When Sc$_{4}$Zn$_{3}$Si (R$\bar{3}$m) is calculated with r²SCAN, the volume of the unit cell (hexagonal axes, Z = 3) is 435.1 Å³.
When GeSi$_{3}$O$_{8}$ (Pmmm) is calculated with vdW-DF-cx, the volume of the unit cell is 101.0 Å³ and the number of atoms in the cell is 12.
When CsHgBiF$_{6}$ (P312) is calculated with HSE06, the volume of the unit cell is 213.7 Å³ and the number of formula units Z is 1.
We ran SevenNet-l3i5 (machine-learned potential) on MgAgS$_{2}$O$_{6}$ (C2/m) and found that its volume of the unit cell (Z = 2) is 297.3 Å³.
When Mn2BeP2 (Ibam) is calculated with r²SCAN, the volume of the unit cell (Z = 4) is 333.6 Å³.
We ran CHGNet 0.3.0 (machine-learned potential) on WMoO6 (P4/mmm) and found that its volume of the unit cell is 114.5 Å³ and its number of atoms in the cell is 8.
When CsIn$_{3}$ (I$\bar{4}$m2) is calculated with PBEsol, the volume of the unit cell (Z = 6) is 834.7 Å³.
When α′-Ag$_{3}$In is calculated with r2SCAN-L, the volume of the unit cell (Z = 1) is 75.40 Å³ and the volume per atom is 18.85 Å³.
We ran r²SCAN on Ag$_{3}$Au$_{5}$ (Cmmm) and found that its volume of the unit cell (Z = 2) is 278.2 Å³.
When PbFeO(BO$_{3}$) (Pnma) is calculated with r²SCAN, the volume of the unit cell is 353.1 Å³, the number of formula units Z is 4 and the volume per atom is 12.61 Å³.
When RuZn$_{5}$ (Immm) is calculated with PBEsol, the volume of the unit cell is 160.7 Å³, the number of atoms in the cell is 12 and the volume per atom is 13.39 Å³.
We ran PBE on NbRu2Al (Fm-3m) and found that its volume of the unit cell (Z = 4) is 236.3 Å³.
When Ba$_{3}$MgS$_{3}$Cl$_{2}$ (P6$_{3}$/mcm) is calculated with r²SCAN, the volume of the unit cell (18 atoms) is 467.6 Å³.
When Ta$_{3}$Mo (Fm$\bar{3}$m) is calculated with PET-OMAD-S (machine-learned potential), the volume of the unit cell (16 atoms) is 271.0 Å³ and the volume per atom is 16.94 Å³.
When C$_{15}$H$_{10}$N$_{4}$O$_{2}$ (P$\bar{1}$) is calculated with r2SCAN+rVV10, the volume of the unit cell (Z = 2) is 576.0 Å³ and the volume per atom is 9.290 Å³.
When MgRhB (P-62m) is calculated with PBE, the volume of the unit cell (Z = 6) is 218.3 Å³.